DFT results

At the r2SCAN shifted to the HSE06 gap level, TiSr3O5 in I4/mcm, tetragonal shows a refractive index at long wavelengths of 1.89, an electronic permittivity of 3.58, a refractive index at 589 nm of 1.93, a birefringence at long wavelengths of 0.037, a birefringence at 589 nm of 0.041 and a Abbe number of 38.
At the PBEsol level, neutral V_Ni in NiPt2Fe5 in Pbam, orthorhombic (32-atom cell) shows a density of states within about 0.4 eV of the Fermi level of 1.040 states/eV per atom, a spin polarisation near the Fermi level of -25.22 %, a net spin moment of the cell of 58 μB and a largest spin moment on one atom of 2.770 μB.
According to r2SCAN, Al4Pt3La2Si in P-4m2, tetragonal has a states at the Fermi level per eV per atom of its element (La 5d) of 0.86, a states at the Fermi level per eV per atom of its element (La 4f) of 0.084, a states at the Fermi level per eV per atom of its element (Pt 5d) of 0.22, a states at the Fermi level per eV per atom of its element (Al 3p) of 0.49 and a states at the Fermi level per eV per atom of its element (Si 3p) of 0.21.
According to HSE06+D3(BJ), TiNBr in R-3m, rhombohedral has a computed band gap of 1.4 eV.
According to r2SCAN, MnPt5Ag2 in I4/mmm has a mean interband ε2 from 800 to 2500 nm of 59.
At the r2SCAN level, Ti6P2O in C2/m, monoclinic shows an elastic constant (C46) of 6.4 GPa.
At the r2SCAN level, Ni2W in P6/mmm, hexagonal shows a volume of 12 Å³ per atom.
According to PBEsol, Ni2V3Nb in Fmm2, orthorhombic has a lowest optical phonon at the zone centre (negative if imaginary) of 134.9 cm⁻¹.
At the r2SCAN level, CsPdBr3 in C2/m (+4.5% biaxial strain in the (100) plane) shows a lowest optical phonon at the zone centre (negative if imaginary) of 15.82 cm⁻¹, a mean electronic relative permittivity of 3.346 and a long-wavelength refractive index (mean over directions) of 1.829.
At the r2SCAN with HSE06 band edges level, Co on Cu's site in LaCuS2 in P21/c shows a zero phonon line (electron capture at charge +1) of 1.40 eV, a relaxation energy (electron capture at charge +1) of 0.31 eV, a mean phonon energy (electron capture at charge +1) of 24 meV, a lower bound on the Huang Rhys factor (electron capture at charge +1) of 12.9, a classical barrier to nonradiative capture (electron capture at charge +1) of 0.97 eV and an emission peak if radiative (electron capture at charge +1) of 1.09 eV.
At the r2SCAN level, NiAgO3 in Cmmm, orthorhombic shows a density of 6.89 g/cm³, an energy above competing phases of 87 meV/atom, a cohesive energy of 3.77 eV/atom and a states at Fermi level of 0.25 per eV per atom.
According to r2SCAN, the GaN(0001)–PdTe2 interface has an interface energy of 1.31 J/m².